First-principles data

Crystal & Symmetry & Case & Functional & Result \\
\hline
Sc$_5$RuGa$_4$ & P4/mmm & - & r2SCAN meta-GGA & interband ε$_2$ averaged over 800–2500 nm 25 \\
LiReO$_2$F$_4$ & P-42$_1$m & - & r²SCAN+rVV10 & band gap pressure coefficient -6.2 meV/GPa; calculated band gap volume deformation potential 0.21 eV; calculated rate of change of the minimum vertical gap with the natural logarithm of volume 0.22 eV; hydrostatic bulk modulus 32.9 GPa \\
RaEuF5 & C2/c & - & r2SCAN meta-GGA & occupation n_5d per Eu atom 1.0; occupied Eu 5d band center relative to the valence band maximum -3.15 eV; occupation n_4f per Eu atom 6.1; occupied Eu 4f band center relative to the valence band maximum -0.54 eV; occupation n_2p per F atom 5.6; occupied F 2p band center relative to the valence band maximum -2.33 eV \\
Cs2Cu2PaSe4 & C2/m & - & r²SCAN+rVV10 shifted to the HSE06 gap & refractive index in the long-wavelength limit 2.40; ε$_∞$ 5.75; real part of the complex refractive index at 589 nm 2.55; static electronic birefringence 0.238; birefringence value (Δn) at λ = 589 nm 0.276; absorption threshold for vertical transitions at α = 1 μm⁻¹ 2.05 eV \\
CdZn4O5 & I-4m2 & N on O's site, site 4f at 0 0.5 0.06 & HSE06 hybrid DFT & (0/−1) acceptor level above the valence band 1.57 eV; (0/−1) acceptor level below the conduction band 0.32 eV \\
Sn$_3$Se & Pmm2 & - & HSE06 hybrid DFT & calculated band gap E$_g$ 0.0 eV \\
Sr2I3Br & C2/m & - & r²SCAN+rVV10 & electric field gradient V$_{zz}$ at Br -1.86 ×10²¹ V/m²; (V$_{xx}$ − V$_{yy}$)/V$_{zz}$ at the Br site 0.33; size of the Br NMR quadrupolar coupling C$_Q$ 13.9 MHz; position of the highest-frequency peak in the bromine NQR spectrum 7.07 MHz \\
IrPd$_2$Pt & P4mm & - & r2SCAN meta-GGA & reflectance at 450 nm 73 %; reflectance at 550 nm 77 %; reflectance at 633 nm 78 %; reflectance at 650 nm 79 % \\